Calculated properties

- rutile tin(IV) oxide (P4₂/mnm), B at the Sn position: HSE06 hybrid DFT (+3/+2) level relative to the valence band maximum 0.63 eV, (+3/+2) level's depth below the conduction band minimum 2.21 eV, (+2/0) level relative to the valence band maximum 1.17 eV, (+2/0) level's depth below the conduction band minimum 1.67 eV, (0/-1) level relative to the valence band maximum 1.44 eV, (0/-1) level's depth below the conduction band minimum 1.40 eV
- orthorhombic PbHgP₁₄ (Pnma), Hg monovacancy: HSE06 hybrid DFT (0/-2) level relative to the valence band maximum 0.97 eV, (0/-2) level's depth below the conduction band minimum 1.07 eV
- monoclinic HfO2 (P21/c), W on Hf's site next to interstitial O: PBE0 (remark: the host may rearrange around W_Hf–O_i(-3); the host may rearrange around W_Hf–O_i(-4)) (-3/-4) level relative to the valence band maximum 6.04 eV
- hexagonal calcium hydroxide chloride (P6₃mc), N at the O position: DD-RSH-CAM (remark: further charges may be stable) (+3/+2) level relative to the valence band maximum 1.69 eV, (+3/+2) level's depth below the conduction band minimum 7.24 eV, (+2/+1) level relative to the valence band maximum 2.68 eV, (+2/+1) level's depth below the conduction band minimum 6.26 eV, (+1/0) level relative to the valence band maximum 3.38 eV, (+1/0) level's depth below the conduction band minimum 5.56 eV
- CdZnTe2 (P-4m2), interstitial Cd: HSE06 hybrid DFT (remark: further charges may be stable) (+2/+1) level relative to the valence band maximum 1.24 eV, (+2/+1) level's depth below the conduction band minimum 0.58 eV, (+1/0) level relative to the valence band maximum 1.46 eV, (+1/0) level's depth below the conduction band minimum 0.35 eV
- monoclinic indium sesquiselenide (Cc), interstitial H atom: r2SCAN+rVV10 with HSE06 band edges (remark: further charges may be stable) (+1/-1) level relative to the valence band maximum 1.46 eV, (+1/-1) level's depth below the conduction band minimum 0.02 eV
- alpha-plumbous oxide (P4/nmm), La at the Pb position: HSE06 hybrid DFT (remark: further charges may be stable) (+1/0) level relative to the valence band maximum 1.94 eV, (+1/0) level's depth below the conduction band minimum 0.02 eV
- orthorhombic CuBSe₂ (Pna2₁), B-on-Se antisite defect, site 4a at 0.11 0.14 0.61: HSE06 hybrid DFT (remark: further charges may be stable) (-1/-3) level relative to the valence band maximum 1.82 eV, (-1/-3) level's depth below the conduction band minimum 0.78 eV
- rhombohedral perovskite lanthanum aluminium oxide, Zr at the La position: HSE06 hybrid DFT (+1/0) level relative to the valence band maximum 4.52 eV, (+1/0) level's depth below the conduction band minimum 0.92 eV, (0/-1) level relative to the valence band maximum 5.40 eV, (0/-1) level's depth below the conduction band minimum 0.03 eV
- cubic ordered AlSb₀.₂₅As₀.₇₅ (P-43m), Si at the Al position: HSE06 hybrid DFT (+1/0) level relative to the valence band maximum 1.33 eV, (+1/0) level's depth below the conduction band minimum 0.03 eV
- triclinic C₁₉H₁₃BrO₃S (P-1), N at the O position, site 2i at 0.28 0.72 0.01: r2SCAN+rVV10 with HSE06 band edges (0/-1) level relative to the valence band maximum 1.49 eV, (0/-1) level's depth below the conduction band minimum 2.03 eV
- rhombohedral stannic sulfide (R-3m), N at the S position, site 6c at 0 0 0.14: r2SCAN+rVV10 with HSE06 band edges (+2/+1) level relative to the valence band maximum 0.27 eV, (+2/+1) level's depth below the conduction band minimum 2.00 eV, (+1/0) level relative to the valence band maximum 0.72 eV, (+1/0) level's depth below the conduction band minimum 1.54 eV, (0/-1) level relative to the valence band maximum 1.34 eV, (0/-1) level's depth below the conduction band minimum 0.92 eV
- orthorhombic NbCsB₂O₆ (Pmn2₁), interstitial H atom: HSE06 hybrid DFT (+1/0) level relative to the valence band maximum 3.89 eV, (+1/0) level's depth below the conduction band minimum 0.93 eV, (0/-1) level relative to the valence band maximum 4.21 eV, (0/-1) level's depth below the conduction band minimum 0.61 eV
- BaAu2SnS4 (C2221), Ba vacancy: HSE06 hybrid DFT (0/-1) level relative to the valence band maximum 0.05 eV, (0/-1) level's depth below the conduction band minimum 1.43 eV, (-1/-2) level relative to the valence band maximum 0.20 eV, (-1/-2) level's depth below the conduction band minimum 1.28 eV
- B4 zinc monoxide, pair made of In at the Zn position and F at the O position: r2SCAN meta-GGA (+2/0) level relative to the valence band maximum 1.45 eV
- rhombohedral octalithium plumbate (R-3), O monovacancy: r2SCAN with HSE06 band edges (remark: further charges may be stable) (+2/+1) level relative to the valence band maximum 2.01 eV, (+2/+1) level's depth below the conduction band minimum 2.07 eV, (+1/0) level relative to the valence band maximum 2.21 eV, (+1/0) level's depth below the conduction band minimum 1.87 eV
- anosovite-type tritantalum pentanitride, W at the Ta position, site 8f at 0 0.13 0.56: HSE06 hybrid DFT (+1/0) level relative to the valence band maximum 2.13 eV, (+1/0) level's depth below the conduction band minimum 0.10 eV
- cubic zirconium oxide sulfide (P2₁3), S-on-O antisite defect: HSE06 hybrid DFT (remark: further charges may be stable) (+4/+2) level relative to the valence band maximum 0.48 eV, (+4/+2) level's depth below the conduction band minimum 3.06 eV, (+2/0) level relative to the valence band maximum 0.86 eV, (+2/0) level's depth below the conduction band minimum 2.68 eV
- orthorhombic GaBi₃S₆ (Cmc2₁), Mg at the Ga position: r2SCAN+rVV10 with HSE06 band edges (+1/-1) level relative to the valence band maximum 0.87 eV, (+1/-1) level's depth below the conduction band minimum 1.27 eV
- anatase titanium(IV) oxide, Ba at the Ti position: HSE06 hybrid DFT (+4/+3) level relative to the valence band maximum 0.96 eV, (+4/+3) level's depth below the conduction band minimum 2.71 eV, (+3/+2) level relative to the valence band maximum 1.35 eV, (+3/+2) level's depth below the conduction band minimum 2.32 eV, (+2/0) level relative to the valence band maximum 1.48 eV, (+2/0) level's depth below the conduction band minimum 2.19 eV
- α-aluminum(III) oxide, Ca at the Al position: PBE0 (+2/+1) level relative to the valence band maximum 0.63 eV, (+1/0) level relative to the valence band maximum 1.02 eV, (0/-1) level relative to the valence band maximum 1.37 eV
- monoclinic HfAgCsTe₃ (P2₁/m), Ag monovacancy: r2SCAN+rVV10 with HSE06 band edges (0/-1) level relative to the valence band maximum 0.03 eV, (0/-1) level's depth below the conduction band minimum 0.74 eV
- hexagonal MoWTe₂Se₂ (P-6m2), Re at the W position: r2SCAN+rVV10 with HSE06 band edges (+1/0) level relative to the valence band maximum 0.68 eV, (+1/0) level's depth below the conduction band minimum 0.38 eV
- orthorhombic Ga₄CaBaO₈ (Imm2), Ca-on-Ba antisite defect: r2SCAN with HSE06 band edges (+1/0) level relative to the valence band maximum 1.22 eV, (+1/0) level's depth below the conduction band minimum 3.71 eV